## Ba4FeO5 (P4/nmm, no. 129)
r2SCAN+U results
cell volume: 381.0 Å³
number of formula units Z: 2

## InGa5AsSb5 (Cm)
PET-OMat-S (machine-learned potential) results
cell volume: 718.5 Å³
number of formula units Z: 2

## HgPt2Sc (P4/mmm, no. 123)
r2SCAN results
cell volume: 69.64 Å³
number of formula units Z: 1
volume per atom: 17.41 Å³

## copper indium ditelluride (I-42d, no. 122)
PET-OMat-S (machine-learned potential) results
cell volume: 498.8 Å³
number of atoms in the cell: 16

## C3Hg2Ti4 (P-3m1, no. 164)
r2SCAN results
cell volume: 120.7 Å³
number of formula units Z: 1

## α-stannous telluride
optB86b-vdW results
cell volume (hexagonal axes): 193.0 Å³
number of formula units Z: 3

## Al2GeMgO6 (P-3m1, no. 164)
r2SCAN+D3(BJ) results
cell volume (Z = 1): 103.6 Å³
volume per atom: 10.36 Å³

## Mg3Te5Zn2 (I-4m2, no. 119)
r2SCAN results
cell volume: 633.4 Å³
number of formula units Z: 2
volume per atom: 31.67 Å³

## Th2N2Te (P-3m1)
PBE results
cell volume: 110.1 Å³
number of atoms in the cell: 5

## Al5Co6Zn (Cmmm, no. 65)
r2SCAN results
cell volume (Z = 2): 270.7 Å³

## Ba2CoH6O6 (P21/c, no. 14)
SevenNet-l3i5 (machine-learned potential) results
cell volume (30 atoms): 333.1 Å³

## O7SeY3 (C2221, no. 20)
r2SCAN results
cell volume (44 atoms): 570.7 Å³

## Hf2CrMn2Fe (C2/m)
r2SCAN results
remark: doubtful
cell volume (Z = 2): 182.5 Å³

## Zr5In3 (Fmmm)
r2SCAN results
cell volume: 715.2 Å³
number of atoms in the cell: 32

## AsGa2P (P3m1, no. 156)
r2SCAN results
cell volume: 257.6 Å³
number of atoms in the cell: 12

## rutile titanium(IV) oxide (P42/mnm, no. 136)
PBEsol results
cell volume: 61.76 Å³
number of atoms in the cell: 6
volume per atom: 10.29 Å³